Computed values

Formula & Symmetry & System & Theory & Result \\
\hline
Ni4PtFe3 & #12 & -4.5% biaxial strain in (010), no Poisson relaxation & EAM (force field) & energy relative to the unstrained cell 58.46 meV/atom; mean in-plane stress, positive in tension -20.75 GPa \\
Sc2ZnSnO6 & R3 & +1% uniaxial strain along [0001] & MACE-MPA-0 (machine-learned potential) & energy relative to the unstrained cell 0.624 meV/atom; uniaxial stress, positive in tension 1.664 GPa \\
GeC & P-6m2 & -1% biaxial strain in the (0001) plane & r²SCAN & energy relative to the unstrained cell 3.975 meV/atom; mean in-plane stress, positive in tension -5.100 GPa \\
Ge2N2O & Imm2 & -0.8% biaxial strain in the (001) plane & PBEsol & energy relative to the unstrained cell 1.242 meV/atom; mean in-plane stress, positive in tension -1.746 GPa \\
AlIn3P3Sb & #25 & +2% isotropic strain within the (100) plane & PET-OMat-S+D3(BJ) (machine-learned potential) & energy relative to the unstrained cell 7.668 meV/atom; mean in-plane stress, positive in tension 2.315 GPa \\
YLiCs2I6 & #225 & uniaxial [110] strain of +1% & PBEsol & energy relative to the unstrained cell 0.253 meV/atom; uniaxial stress, positive in tension 0.210 GPa \\
RuMo2Nb3 & #65 & +0.75% isotropic strain within the (001) plane & PET-OMAD-S (machine-learned potential) & energy relative to the unstrained cell 2.289 meV/atom; mean in-plane stress, positive in tension 3.028 GPa \\
MgZnO2 & Pmmn & +1.5% biaxial strain in the (100) plane, other dimensions held & PET-OMat-S (machine-learned potential) & energy relative to the unstrained cell 4.979 meV/atom; mean in-plane stress, positive in tension 5.227 GPa \\